Pt2Co in I4/mmm, no. 139 / PBEsol+DMFT / electronic heat capacity coefficient 45.90 mJ/(mol K²)
PdSbTe3 in C2/m, no. 12 / r²SCAN+rVV10 / ΔE_hull 94 meV per atom / E_coh per atom 3.12 eV atom⁻¹ / D(EF) 0.42 per eV per atom / bare Sommerfeld coefficient 4.95 mJ/(mol K²) / D_calc 7.25 g/cm^3 / E_form (SOC) -0.167 eV atom⁻¹
Sc4RhCu2Al in R-3m, no. 166 / PBEsol+DMFT / electronic heat capacity coefficient 10.472 mJ/(mol K²)
amorphous Zr0.47Al0.31Hf0.11Y0.11OxNy (N/(N+O) = 0.12) / r²SCAN+rVV10 (remark: a learned potential made the glass) / phonon contribution to the entropy at 300 K 2.12 k_B per atom / zero-point vibrational energy 73.8 meV per atom
Zn3MnSe4 in I-42m, no. 121 / r²SCAN / molar heat capacity at constant volume at 50 K 67.2 J/(mol K) / molar heat capacity at constant volume at 100 K 133.6 J/(mol K) / molar heat capacity at constant volume at 200 K 178.4 J/(mol K) / molar heat capacity at constant volume at 298 K 189.6 J/(mol K) / molar heat capacity at constant volume at 600 K 196.8 J/(mol K) / molar heat capacity at constant volume at 1000 K 198.4 J/(mol K)
Rh6IrCu in C2/m / r²SCAN / ΔE_hull 20 meV per atom / E_coh per atom 5.45 eV atom⁻¹ / D(EF) 1.02 per eV per atom / bare Sommerfeld coefficient 19.28 mJ/(mol K²) / D_calc 13.37 g/cm^3 / E_form (SOC) 0.003 eV atom⁻¹
RuNi2Pt3 in Amm2, no. 38 / PBEsol+DMFT / electronic heat capacity coefficient 36.084 mJ/(mol K²)
Sr3Ga3Ge2TaO14 in P321 / r²SCAN, harmonic / upper bound over lower bound of the lowest forbidden phonon frequency range (DFT-r2SCAN, 1 if there is none) 1.1 / ZPVE (r²SCAN) 66.9 meV per atom / entropy of lattice vibrations at 298 K at the r2SCAN level 488 J/(mol K)
PdIrTe3 in Cmc2_1, no. 36, (110) face, 8.0 Å film / PBEsol+DMFT / electronic heat capacity coefficient 7.495 mJ/(mol K²)
SrFeGaP in P4/nmm, no. 129 / r²SCAN / ΔE_hull 146 meV per atom / E_coh per atom 3.77 eV atom⁻¹ / D(EF) 0.45 per eV per atom / bare Sommerfeld coefficient 4.24 mJ/(mol K²) / D_calc 4.81 g/cm^3
Fe4GaSb12 in Im-3 / r²SCAN / ΔE_hull 103 meV per atom / E_coh per atom 2.99 eV atom⁻¹ / D(EF) 0.25 per eV per atom / bare Sommerfeld coefficient 9.9 mJ/(mol K²) / D_calc 7.44 g/cm^3 / E_form (SOC) 0.075 eV atom⁻¹
Cs3Cd2PuCl9 in P-3m1 / r²SCAN+U / ΔE_hull 56 meV per atom / D(EF) 0.24 per eV per atom / bare Sommerfeld coefficient 8.5 mJ/(mol K²) / D_calc 4.16 g/cm^3 / DOS(EF) (with SOC) 0.25 per eV per atom
TaRh3, (111) film, about 11 Å thick / PBEsol+DMFT / electronic heat capacity coefficient 9.548 mJ/(mol K²)
Ta4Co2N in Fd-3m, no. 227 / r²SCAN / heat capacity Cp at 300 K 160.3 J/(mol K) / mass-specific heat capacity at 300 K 0.187 J g⁻¹ K⁻¹ / electronic part of the specific heat 2.8 J/(mol K)
ordered Ba0.75Sr0.25Ag in Pmm2, no. 25 / r²SCAN / ΔE_hull 8 meV per atom / E_coh per atom 2.69 eV atom⁻¹ / D(EF) 0.72 per eV per atom / bare Sommerfeld coefficient 3.38 mJ/(mol K²) / D_calc 5.47 g/cm^3
LaYSbAs in R3m, no. 160 / r²SCAN+rVV10 / ΔE_hull 55 meV per atom / E_coh per atom 5.23 eV atom⁻¹ / D(EF) 0.10 per eV per atom / bare Sommerfeld coefficient 0.92 mJ/(mol K²) / D_calc 5.99 g/cm^3 / E_form (SOC) -1.623 eV atom⁻¹
Sc2MgAu3 in P-3m1, no. 164 / r²SCAN / ΔE_hull 2 meV per atom / E_coh per atom 4.15 eV atom⁻¹ / D(EF) 0.53 per eV per atom / bare Sommerfeld coefficient 7.56 mJ/(mol K²) / D_calc 10.4 g/cm^3 / E_form (SOC) -0.831 eV atom⁻¹
La4NiRh in P21/m / r²SCAN / ΔE_hull 38 meV per atom / E_coh per atom 4.68 eV atom⁻¹ / D(EF) 1.10 per eV per atom / bare Sommerfeld coefficient 15.54 mJ/(mol K²) / D_calc 6.90 g/cm^3
NiCu6Sn in Pmmn, no. 59 / PET-MAD, harmonic, at constant volume, on a structure that the potential relaxed and DFT didn't / harmonic phonon heat capacity at 298 K calculated with a machine-learned potential 188.8 J/(mol K)
SrCaLa2Pt in P4/mmm, no. 123 / r²SCAN / ΔE_hull 82 meV per atom / E_coh per atom 3.96 eV atom⁻¹ / D(EF) 1.00 per eV per atom / bare Sommerfeld coefficient 11.75 mJ/(mol K²) / D_calc 5.07 g/cm^3 / E_form (SOC) -0.465 eV atom⁻¹
CaCoZnP in P4/nmm, no. 129 / r²SCAN / ΔE_hull 140 meV per atom / E_coh per atom 3.52 eV atom⁻¹ / D(EF) 0.44 per eV per atom / bare Sommerfeld coefficient 4.16 mJ/(mol K²) / D_calc 4.45 g/cm^3
ThMn2Ge2 in I4/mmm, no. 139 / r²SCAN / ΔE_hull 0.0 meV per atom / E_coh per atom 4.63 eV atom⁻¹ / D(EF) 0.26 per eV per atom / bare Sommerfeld coefficient 3.10 mJ/(mol K²) / D_calc 8.58 g/cm^3 / E_form (SOC) -0.600 eV atom⁻¹
Ta2Cr3Co in R-3m, no. 166 / PBEsol+DMFT / electronic heat capacity coefficient 29.358 mJ/(mol K²)
Pd3CuZn12 in P4/mmm, no. 123 / r²SCAN / ΔE_hull 27 meV per atom / E_coh per atom 2.40 eV atom⁻¹ / D(EF) 0.27 per eV per atom / bare Sommerfeld coefficient 10.2 mJ/(mol K²) / D_calc 8.85 g/cm^3
Sc2SnO in Pnma, no. 62 / r²SCAN / ΔE_hull 95 meV per atom / E_coh per atom 5.48 eV atom⁻¹ / D(EF) 0.42 per eV per atom / bare Sommerfeld coefficient 3.96 mJ/(mol K²) / D_calc 4.79 g/cm^3 / E_form (SOC) -1.943 eV atom⁻¹
La2CoNi2 in Immm / r²SCAN / ΔE_hull 60 meV per atom / E_coh per atom 4.53 eV atom⁻¹ / D(EF) 0.66 per eV per atom / bare Sommerfeld coefficient 7.80 mJ/(mol K²) / D_calc 7.64 g/cm^3
Zr5Ru4Al in P4/mmm, no. 123 / r²SCAN / ΔE_hull 53 meV per atom / E_coh per atom 6.36 eV atom⁻¹ / D(EF) 0.46 per eV per atom / bare Sommerfeld coefficient 10.9 mJ/(mol K²) / D_calc 8.32 g/cm^3
Mg2RhGa in P6_3/mmc, no. 194 / r²SCAN / ΔE_hull 11 meV per atom / E_coh per atom 3.42 eV atom⁻¹ / D(EF) 0.57 per eV per atom / bare Sommerfeld coefficient 5.40 mJ/(mol K²) / D_calc 5.26 g/cm^3
BiAlO3 in R-3 / r²SCAN+rVV10 / phonon entropy Sph(50 K) 9.5 J/(mol K) / phonon entropy Sph(100 K) 26.5 J/(mol K) / phonon entropy Sph(200 K) 61.5 J/(mol K) / phonon entropy Sph(298 K) 93.5 J/(mol K) / phonon entropy Sph(600 K) 166.0 J/(mol K) / phonon entropy Sph(1000 K) 226.0 J/(mol K)
SrBe2PAs in I4mm / PBEsol / lowest q = 0 optical phonon frequency ν_opt (minus sign if imaginary) 98.73 cm^-1 / direction-averaged CLTE at 300 K 13.86 ppm/K / linear thermal expansion coefficient perpendicular to the c axis at 300 K 13.36 ppm/K / linear thermal expansivity along c at 300 K 14.84 ppm/K / Gruneisen gamma at 300 K 1.427 / Cp at 300 K 107.80 J/(mol K)
LiBeBO3 in P-1 / r²SCAN / phonon entropy Sph(50 K) 1.8 J/(mol K) / phonon entropy Sph(100 K) 9.6 J/(mol K) / phonon entropy Sph(200 K) 35.4 J/(mol K) / phonon entropy Sph(298 K) 63.6 J/(mol K) / phonon entropy Sph(600 K) 136.8 J/(mol K) / phonon entropy Sph(1000 K) 204.0 J/(mol K)
Rh4Zn3Ge in I4/mmm, no. 139 / r²SCAN / ΔE_hull 8 meV per atom / E_coh per atom 4.31 eV atom⁻¹ / D(EF) 0.28 per eV per atom / bare Sommerfeld coefficient 5.28 mJ/(mol K²) / D_calc 10.6 g/cm^3